Within DFT-r2SCAN, orthorhombic Fe2Al (Cmcm) is found to have a total magnetic moment of 4.99 μB per formula unit. triclinic K2GeVF6 (P-1) was studied in r²SCAN+U, where its total magnetic moment per formula unit equals 3.0 μB. Within DFT-r2SCAN, rhombohedral HfVMn4 (R3m) is found to have a magnetic moment per formula unit of 3.9 μB. monoclinic KCaCdAlS4 (Pc) was studied in DFT-r2SCAN, where its magnetic moment equals 0.00 μB/formula unit. orthorhombic Sr6ZnAl2 (Immm) was studied in DFT-r2SCAN, where its magnetic moment per formula unit equals 0.64 μB. orthorhombic TaVMn (Imma) was studied in DFT-PBEsol (remark: the magnetic order is undecided), where its net magnetic moment equals 0.00 μB/formula unit. Within r²SCAN+rVV10, tetragonal Cs2In7Sb (P-4m2) is found to have a magnetic moment of 0.00 μB/formula unit. Within HSEsol, rhombohedral GdYAl2O6 (R32) (remark: another spin order may be lower) is found to have a net magnetic moment of 6.99 μB per formula unit. orthorhombic Mo7B2 (Pmmm) was studied in DFT-r2SCAN, where its total spin moment equals 0.00 μB per formula unit. Within r²SCAN+U, ferrotapiolite (FeTa2O6) is found to have a net magnetic moment of 0.00 μB/formula unit. monoclinic Rb3PbCe2S6 (C2/m) was studied in r²SCAN+rVV10, where its net moment equals 0.00 μB per formula unit. Within DFT-r2SCAN, monoclinic Sr2UTiS6 (C2/m) is found to have a magnetic moment of 2.0 μB per formula unit. tetragonal CsRu2As2 (I4/mmm) was studied in DFT-r2SCAN, where its total magnetic moment equals 0.00 μB/formula unit. breathing pyrochlore CuInCr4S8 was studied in DFT-PBEsol (remark: other calculations of this phase find no net moment), where its net moment per formula unit equals 11.98 μB. hexagonal Mg3SbN (P6_3/mmc) was studied in DFT-r2SCAN, where its net magnetic moment equals 0.00 μB per formula unit. Within optPBE-vdW, NbWCo10 (P312) (remark: another spin order may be lower) is found to have a magnetic moment of 10.02 μB/formula unit.